First-principles data

La₂PtP (No. 166) by r²SCAN+rVV10 => imaginary part of the dielectric constant due to interband transitions at 3 eV 22, imaginary part of the dielectric constant due to interband transitions at 5 eV 6.2
ScHf5Rh6 (Cmmm) by r²SCAN => imaginary part of the dielectric constant due to interband transitions at 0.5 eV 38, imaginary part of the dielectric constant due to interband transitions at 0.75 eV 19, imaginary part of the dielectric constant due to interband transitions at 1 eV 9.3, imaginary part of the dielectric constant due to interband transitions at 1.25 eV 8.6, imaginary part of the dielectric constant due to interband transitions at 1.5 eV 8.0, imaginary part of the dielectric constant due to interband transitions at 2 eV 7.1
La₆Si₂AsTe₃ (No. 12) by r²SCAN+rVV10 => imaginary part of the dielectric constant due to interband transitions at 0.5 eV 0.37, imaginary part of the dielectric constant due to interband transitions at 0.75 eV 1.2, imaginary part of the dielectric constant due to interband transitions at 1 eV 6.4, imaginary part of the dielectric constant due to interband transitions at 1.25 eV 9.1, imaginary part of the dielectric constant due to interband transitions at 1.5 eV 8.8, imaginary part of the dielectric constant due to interband transitions at 2 eV 5.8
Ag₇Zn₂Ga₂ (No. 44) by r²SCAN => imaginary part of the dielectric constant due to interband transitions at 3 eV 8.7, imaginary part of the dielectric constant due to interband transitions at 5 eV 3.1